First-principles data

Within r²SCAN, HfPd4Ga3 in R-3m is found to have a conventional cell volume (hexagonal axes) of 370.4 Å³ and a number of atoms in the cell of 24.
In2TeSe in R3m was studied in PET-OMAD-S+D3(BJ) (machine-learned potential), where its conventional cell volume (hexagonal axes) equals 360.5 Å³ and its number of formula units Z equals 3.